{"formula": "rhodium zirconium niobium selenide (RhZrNb2Se6)", "sg": "P6_322", "xc": "r2SCAN", "density ρ [g/cm3]": 6.86, "cohesive energy (E_coh) [eV atom⁻¹]": 4.95, "N(E_F) [per eV per atom]": 0.50}
{"formula": "lithium nitrate (LiNO3)", "sg": "R-3c", "xc": "r2SCAN", "density ρ [g/cm3]": 2.42, "ΔE vs. competing phases [meV per atom]": -268, "cohesive energy (E_coh) [eV atom⁻¹]": 4.01, "lab value": "density 2.38 g/cm³ (298 K)"}
{"formula": "zinc cobalt sulfide (ZnCoS2)", "sg": "Pna2_1", "xc": "r2SCAN+rVV10", "density ρ [g/cm3]": 4.19, "ΔE vs. competing phases [meV per atom]": 27, "cohesive energy (E_coh) [eV atom⁻¹]": 3.91}
{"formula": "Ca-Cu-Zn compound Ca2CuZn", "sg": "Amm2", "xc": "r2SCAN", "density ρ [g/cm3]": 3.48, "ΔE vs. competing phases [meV per atom]": 4, "cohesive energy (E_coh) [eV atom⁻¹]": 2.56, "N(E_F) [per eV per atom]": 0.62}
{"formula": "Pt-Au compound PtAu3", "sg": "R-3m", "xc": "r2SCAN", "density ρ [g/cm3]": 19.33, "ΔE vs. competing phases [meV per atom]": 10, "cohesive energy (E_coh) [eV atom⁻¹]": 3.98, "N(E_F) [per eV per atom]": 0.37}
{"formula": "sodium cobalt iron oxide (Na4Co3FeO8)", "sg": "R-3m", "xc": "r2SCAN+U", "density ρ [g/cm3]": 4.99, "ΔE vs. competing phases [meV per atom]": 59}
{"formula": "GeSb2Se4", "sg": "R-3m", "xc": "r2SCAN", "density ρ [g/cm3]": 5.59, "ΔE vs. competing phases [meV per atom]": 43, "cohesive energy (E_coh) [eV atom⁻¹]": 2.96}
{"formula": "NaTlGa2S4", "sg": "P4/mcc", "xc": "r2SCAN+rVV10", "density ρ [g/cm3]": 4.76, "ΔE vs. competing phases [meV per atom]": 35, "cohesive energy (E_coh) [eV atom⁻¹]": 3.65}
{"formula": "rubidium yttrium telluride (RbYTe4)", "sg": "P4/nbm", "xc": "r2SCAN+rVV10", "density ρ [g/cm3]": 5.41, "ΔE vs. competing phases [meV per atom]": -6, "cohesive energy (E_coh) [eV atom⁻¹]": 3.64}
{"formula": "calcium rhodium copper hydride (Ca4Rh3CuH12)", "sg": "Im-3m", "xc": "r2SCAN", "density ρ [g/cm3]": 4.72, "cohesive energy (E_coh) [eV atom⁻¹]": 3.43, "N(E_F) [per eV per atom]": 0.135}
{"formula": "chromium tungsten chloride (CrWCl6)", "sg": "R-3", "xc": "r2SCAN+U", "density ρ [g/cm3]": 4.27, "ΔE vs. competing phases [meV per atom]": 98}
{"formula": "potassium chromium arsenide (KCr3As3)", "sg": "P2_1/m", "xc": "r2SCAN", "density ρ [g/cm3]": 4.30, "cohesive energy (E_coh) [eV atom⁻¹]": 3.13, "N(E_F) [per eV per atom]": 0.21}